Computed values

Compound & Symmetry & Case & Method & Remark & Result \\
\hline
dehydroxylated pyrophyllite (Al$_{2}$Si$_{4}$O$_{11}$) & P$\bar{1}$, No. 2 & $\mathrm{Al_{Si}}$, 2i Wyckoff site with reduced coordinates (0.41, 0.14, 0.3) & r2SCAN+rVV10 with HSE06 band edges & further charges may be stable & number of unpaired spins in charge state 0 1; number of unpaired spins in charge state -1 0.00 \\
strontium gallium oxide (Sr$_{3}$Ga$_{2}$O$_{6}$) & I4/mmm, No. 139 & $\mathrm{O_{i}}$ & r2SCAN with HSE06 band edges & further charges may be stable & number of unpaired spins in charge state 0 0.00; number of unpaired spins in charge state -1 1; number of unpaired spins in charge state -2 0.00 \\
CsOH & Pnma & Cs vacancy & r2SCAN with HSE06 band edges & further charges may be stable & number of unpaired spins in charge state 0 1; number of unpaired spins in charge state -1 0.00 \\
Cd2TeSe & P-4m2 & Te on Cd's site & r2SCAN+rVV10 with HSE06 band edges & further charges may be stable & number of unpaired spins in charge state +2 0.00; number of unpaired spins in charge state +1 1; number of unpaired spins in charge state 0 0.00 \\
InRb$_{6}$P$_{3}$S$_{14}$ & C2/c, No. 15 & $\mathrm{Va_{Rb}}$, at (0.09, 0.12, 0.09), Wyckoff 8f & r2SCAN+rVV10 with HSE06 band edges & further charges may be stable & number of unpaired spins in charge state 0 1; number of unpaired spins in charge state -1 0.00 \\
changchengite (IrBiS) & - & $\mathrm{Va_{S}}$ & r2SCAN with HSE06 band edges & further charges may be stable & number of unpaired spins in charge state 0 0.00; number of unpaired spins in charge state -1 1 \\
ordered Hg$_{0.25}$Cd$_{0.75}$S & P$\bar{4}$3m, No. 215 & $\mathrm{S_{Hg}}$ & r2SCAN+rVV10 with HSE06 band edges & - & number of unpaired spins in charge state +2 0.00; number of unpaired spins in charge state +1 1; number of unpaired spins in charge state 0 0.00; number of unpaired spins in charge state -1 1; number of unpaired spins in charge state -2 0.00 \\
silver beryllium tin sulfide (Ag$_{2}$BeSnS$_{4}$) & I$\bar{4}$, No. 82 & $\mathrm{Be_{Sn}}$ & r2SCAN with HSE06 band edges & further charges may be stable & number of unpaired spins in charge state 0 2; number of unpaired spins in charge state -2 0.00 \\
Mg$_{2}$GeO$_{4}$ & Fd$\bar{3}$m, No. 227 & $\mathrm{Li_{Mg}}$ & r2SCAN with HSE06 band edges & further charges may be stable & number of unpaired spins in charge state 0 1; number of unpaired spins in charge state -1 0.00 \\
YCoO3 & Pnma & interstitial H & r2SCAN with HSE06 band edges & further charges may be stable & number of unpaired spins in charge state +1 0.00; number of unpaired spins in charge state 0 1 \\
pyrochlore Hf$_{2}$La$_{2}$O$_{7}$ & - & $\mathrm{Va_{O}}$, at (0.42, 0.12, 0.12), Wyckoff 48f & r2SCAN with HSE06 band edges & further charges may be stable & number of unpaired spins in charge state +2 0.00; number of unpaired spins in charge state +1 1; number of unpaired spins in charge state 0 0.00 \\
yttrium aluminum oxide (Y$_{4}$Al$_{2}$O$_{9}$) & P2$_{1}$/c, No. 14 & $\mathrm{Va_{Al}}$, Wyckoff position 4e at (0.09, 0.68, 0.38) & r2SCAN with HSE06 band edges & - & number of unpaired spins in charge state +3 0.00; number of unpaired spins in charge state +2 1; number of unpaired spins in charge state +1 0.00; number of unpaired spins in charge state 0 1; number of unpaired spins in charge state -1 0.00; number of unpaired spins in charge state -2 1 \\